* Nb₂Si₂CN [P4mm]: PET-MAD-S 1.6 (machine-learned potential) frequency of the lowest Γ-point optical mode (negative values denote imaginary frequencies) 120.3 cm⁻¹
* tetragonal barium peroxide [I4/mmm], +2.4% biaxial strain in the (001) plane: SevenNet-0 (machine-learned potential) frequency of the lowest Γ-point optical mode (negative values denote imaginary frequencies) 121.1 cm⁻¹
* HfSiC₂ [P4̄m2]: PET-OMAD-S (machine-learned potential) frequency of the lowest Γ-point optical mode (negative values denote imaginary frequencies) 208.1 cm⁻¹
* zinc oxide (ZnO), +2.25% uniaxial strain along [0001]: WC frequency of the lowest Γ-point optical mode (negative values denote imaginary frequencies) 105.2 cm⁻¹